{"compound": "Hg2CdTe3 (mercury cadmium telluride)", "space_group": "Cc, No. 9", "method": "r2SCAN+rVV10", "elastic stiffness constant C44 [GPa]": 11.5, "elastic stiffness constant C55 [GPa]": 11.5, "elastic stiffness constant C66 [GPa]": 15.6, "elastic stiffness constant C15 [GPa]": 5.7, "elastic stiffness constant C25 [GPa]": -5.7, "elastic stiffness constant C35 [GPa]": -0.1}
{"compound": "Sc3CuAu2In3", "space_group": "P-62m", "method": "r²SCAN", "elastic stiffness constant C11 [GPa]": 185, "elastic stiffness constant C12 [GPa]": 64.8, "elastic stiffness constant C13 [GPa]": 75.2, "elastic stiffness constant C33 [GPa]": 129, "elastic stiffness constant C44 [GPa]": 72.5}
{"compound": "LaAu2Al3 intermetallic", "space_group": "P6/mmm, No. 191", "method": "r²SCAN", "elastic stiffness constant C11 [GPa]": 164, "elastic stiffness constant C12 [GPa]": 67.0, "elastic stiffness constant C13 [GPa]": 74.8, "elastic stiffness constant C33 [GPa]": 209, "elastic stiffness constant C44 [GPa]": 57.7}
{"compound": "Bi2Te3 (bismuth telluride)", "space_group": "C2/m, No. 12", "method": "r2SCAN+rVV10", "elastic stiffness constant C46 [GPa]": 6.4}
{"compound": "HfPd9Bi2 intermetallic", "space_group": "P4/mmm, No. 123", "method": "r²SCAN", "elastic stiffness constant C11 [GPa]": 202, "elastic stiffness constant C12 [GPa]": 129, "elastic stiffness constant C13 [GPa]": 128, "elastic stiffness constant C33 [GPa]": 183, "elastic stiffness constant C44 [GPa]": 42.7, "elastic stiffness constant C66 [GPa]": 61.6}
{"compound": "Ac4N2Te2S", "space_group": "C2/m, No. 12", "method": "r2SCAN+rVV10", "elastic stiffness constant C46 [GPa]": 0.4}
{"compound": "Bi2ZnS4 (bismuth zinc sulfide)", "space_group": "Fd-3m, No. 227", "method": "r2SCAN+rVV10", "elastic stiffness constant C11 [GPa]": 97.7, "elastic stiffness constant C12 [GPa]": 56.0, "elastic stiffness constant C44 [GPa]": 26.0}
{"compound": "LaBiCu2O2Te2", "space_group": "P4mm", "method": "r²SCAN", "remark": "elastically unstable", "elastic stiffness constant C11 [GPa]": 137, "elastic stiffness constant C12 [GPa]": 35.0, "elastic stiffness constant C13 [GPa]": 49.2, "elastic stiffness constant C33 [GPa]": 89.7, "elastic stiffness constant C44 [GPa]": -25.0, "elastic stiffness constant C66 [GPa]": 30.4}
{"compound": "ScIn4 intermetallic", "space_group": "I4/m, No. 87", "method": "r²SCAN", "remark": "elastically unstable", "elastic stiffness constant C11 [GPa]": 54.1, "elastic stiffness constant C12 [GPa]": 70.6, "elastic stiffness constant C13 [GPa]": 47.5, "elastic stiffness constant C33 [GPa]": 78.8, "elastic stiffness constant C44 [GPa]": 8.3, "elastic stiffness constant C66 [GPa]": 14.1}
{"compound": "C10H12O4N2", "space_group": "P-1", "method": "r2SCAN+rVV10", "elastic stiffness constant C44 [GPa]": 36.9, "elastic stiffness constant C55 [GPa]": 7.8, "elastic stiffness constant C66 [GPa]": 4.9, "elastic stiffness constant C14 [GPa]": 0.7, "elastic stiffness constant C15 [GPa]": 0.6, "elastic stiffness constant C16 [GPa]": -1.2}
{"compound": "RhZr3S6 (rhodium zirconium sulfide)", "space_group": "R-3, No. 148", "method": "r²SCAN", "elastic stiffness constant C11 [GPa]": 146, "elastic stiffness constant C12 [GPa]": 38.2, "elastic stiffness constant C13 [GPa]": 42.2, "elastic stiffness constant C33 [GPa]": 127, "elastic stiffness constant C44 [GPa]": 43.6, "elastic stiffness constant C14 [GPa]": -0.3}
{"compound": "SrIn4Ga2 intermetallic", "space_group": "Cmmm, No. 65", "method": "r²SCAN", "remark": "elastically unstable", "elastic stiffness constant C44 [GPa]": -7.8, "elastic stiffness constant C55 [GPa]": 4.3, "elastic stiffness constant C66 [GPa]": -6.5}
{"compound": "SeS", "space_group": "P1, No. 1", "method": "r2SCAN+rVV10", "elastic stiffness constant C24 [GPa]": -4.9, "elastic stiffness constant C25 [GPa]": -0.2, "elastic stiffness constant C26 [GPa]": 0.0, "elastic stiffness constant C34 [GPa]": -1.3, "elastic stiffness constant C35 [GPa]": 0.6, "elastic stiffness constant C36 [GPa]": -0.2}
{"compound": "Zr2Zn3In3 intermetallic", "space_group": "Pmmm, No. 47", "method": "r²SCAN", "elastic stiffness constant C44 [GPa]": 68.1, "elastic stiffness constant C55 [GPa]": 64.8, "elastic stiffness constant C66 [GPa]": 66.6}
{"compound": "ordered Ba0.5Sr0.5Bi2", "space_group": "Pm, No. 6", "method": "r2SCAN+rVV10", "elastic stiffness constant C46 [GPa]": 1.5}
{"compound": "Sr5Mo2N7 (strontium molybdenum nitride)", "space_group": "P-1, No. 2", "method": "r²SCAN", "elastic stiffness constant C44 [GPa]": 35.6, "elastic stiffness constant C55 [GPa]": 25.9, "elastic stiffness constant C66 [GPa]": 40.1, "elastic stiffness constant C14 [GPa]": 5.3, "elastic stiffness constant C15 [GPa]": 11.9, "elastic stiffness constant C16 [GPa]": -8.7}
{"compound": "NdTeCl", "space_group": "P4/nmm", "method": "r2SCAN+rVV10", "elastic stiffness constant C11 [GPa]": 100, "elastic stiffness constant C12 [GPa]": 53.8, "elastic stiffness constant C13 [GPa]": 43.0, "elastic stiffness constant C33 [GPa]": 122, "elastic stiffness constant C44 [GPa]": 31.7, "elastic stiffness constant C66 [GPa]": 50.9}
{"compound": "Ca8IrIn2 intermetallic", "space_group": "C2/m, No. 12", "method": "r²SCAN", "elastic stiffness constant C44 [GPa]": 17.1, "elastic stiffness constant C55 [GPa]": 13.1, "elastic stiffness constant C66 [GPa]": 19.2, "elastic stiffness constant C15 [GPa]": -4.0, "elastic stiffness constant C25 [GPa]": 3.7, "elastic stiffness constant C35 [GPa]": -2.7}
{"compound": "C6H6N4O2", "space_group": "P-1, No. 2", "method": "r2SCAN+rVV10", "elastic stiffness constant C45 [GPa]": 5.9, "elastic stiffness constant C46 [GPa]": 2.2, "elastic stiffness constant C56 [GPa]": 5.3}
{"compound": "La2Ti4O11 (lanthanum titanium oxide)", "space_group": "C2/c, No. 15", "method": "r²SCAN", "elastic stiffness constant C11 [GPa]": 158, "elastic stiffness constant C12 [GPa]": 110, "elastic stiffness constant C13 [GPa]": 113, "elastic stiffness constant C22 [GPa]": 278, "elastic stiffness constant C23 [GPa]": 106, "elastic stiffness constant C33 [GPa]": 240}
{"compound": "VNi6Al intermetallic", "space_group": "P4/mmm, No. 123", "method": "r²SCAN", "elastic stiffness constant C11 [GPa]": 323, "elastic stiffness constant C12 [GPa]": 170, "elastic stiffness constant C13 [GPa]": 173, "elastic stiffness constant C33 [GPa]": 318, "elastic stiffness constant C44 [GPa]": 157, "elastic stiffness constant C66 [GPa]": 157}
{"compound": "MnGeS4", "space_group": "C2/m, No. 12", "method": "r2SCAN+rVV10", "elastic stiffness constant C11 [GPa]": 35.1, "elastic stiffness constant C12 [GPa]": 19.0, "elastic stiffness constant C13 [GPa]": 33.0, "elastic stiffness constant C22 [GPa]": 162, "elastic stiffness constant C23 [GPa]": 27.6, "elastic stiffness constant C33 [GPa]": 121}
{"compound": "Mg2AgAu4Zn intermetallic", "space_group": "P4/mmm, No. 123", "method": "r²SCAN", "elastic stiffness constant C11 [GPa]": 158, "elastic stiffness constant C12 [GPa]": 61.6, "elastic stiffness constant C13 [GPa]": 107, "elastic stiffness constant C33 [GPa]": 120, "elastic stiffness constant C44 [GPa]": 59.9, "elastic stiffness constant C66 [GPa]": 8.8}
{"compound": "Zr4PdPt3 intermetallic", "space_group": "Pm, No. 6", "method": "r²SCAN", "elastic stiffness constant C46 [GPa]": 1.5}